Computed values

## SrFeAl4 intermetallic (No. 51)
r²SCAN results
modulus of rigidity: 46.0 GPa
elastic modulus (E): 109 GPa
Poisson coefficient: 0.18
crystal density: 3.59 g/cc
bulk modulus: 54.7 GPa
elastic anisotropy (universal index): 0.94

## Y10Mn13C18 (yttrium manganese carbide) (No. 217)
r²SCAN results
Y root mean square displacement (1D RMSD) at 298 K: 0.061 angstrom
Mn root mean square displacement (1D RMSD) at 298 K: 0.062 angstrom
C root mean square displacement (1D RMSD) at 298 K: 0.070 angstrom